NbRhGe (space group P-6m2)
functional: r2SCAN
absorptive part ε2 of the interband dielectric function averaged from 800 to 2500 nm: 31

SnPtTm (space group P-62m)
functional: r2SCAN
absorptive part ε2 of the interband dielectric function averaged from 800 to 2500 nm: 16

GaZn6Rh2 (space group C2/m)
functional: r2SCAN
absorptive part ε2 of the interband dielectric function averaged from 800 to 2500 nm: 31

ordered RhGa0.5Al0.5 (space group P4/mmm)
functional: r2SCAN
absorptive part ε2 of the interband dielectric function averaged from 800 to 2500 nm: 19